| Crystal | Symmetry | Method | Result |
|---|---|---|---|
| Sn₄AsSe₃ | Pm3̄m | r2SCAN | unit-cell volume 210.2 Å³; number of formula units Z 1 |
| ordered In₀.₈Al₀.₂As | Cm | r2SCAN | unit-cell volume 544.6 Å³; number of atoms in the cell 20 |
| TaTiCo₆ | P6̄m2 | PW91 | unit-cell volume 94.42 Å³; number of formula units Z 1 |
| WGe₂ | I4/mmm | PBEsol | unit cell volume (Z = 2) 89.78 Å³ |
| Fe₂RhNi | P4/mmm | PET-OMat-S (machine-learned potential) | unit-cell volume (Z = 2) 100.1 Å³ |
| Fe₄Hf₄Ge₇ | I4/mmm | PBE | unit cell volume 917.4 Å³; number of formula units Z 4 |
| InAlP₂ | I4̄2d | LAK | unit-cell volume 375.7 Å³; number of formula units Z 4 |
| EuBN₂ | R3̄c | r2SCAN | cell volume V (hexagonal axes, 72 atoms) 856.8 Å³; volume per atom 11.90 Å³ |
| CsTlHgF₆ | P312 | r2SCAN+rVV10 | volume of the conventional unit cell (Z = 1) 194.0 Å³ |
| Ba₂BiPbS₆ | P4/mmm | LDA | unit-cell volume (Z = 1) 271.9 Å³; volume per atom 27.19 Å³ |
| MgZn₅Se₄Te₂ | P31m | PET-OMat-S+D3(BJ) (machine-learned potential) | cell volume V (Z = 1) 300.4 Å³ |
| Pt2LaZn | P4/mmm | PBEsol | unit cell volume (4 atoms) 74.55 Å³ |
| CuW₇(P₂O₇)₈ | P1̄ | r2SCAN+U | volume of the conventional unit cell (80 atoms) 1044 Å³ |
| FeZnTi₂O₆ | R3 | PET-OMat-S (machine-learned potential) | volume of the unit cell (hexagonal axes) 324.7 Å³; number of atoms in the cell 30 |
| BaMg₂Ge₂ | Fmmm | HSE06 | cell volume 494.7 Å³; number of formula units Z 4 |
| Mg₂Zr₃O₈ | P6₃mc | SevenNet-l3i5 (machine-learned potential) | conventional cell volume (26 atoms) 339.2 Å³ |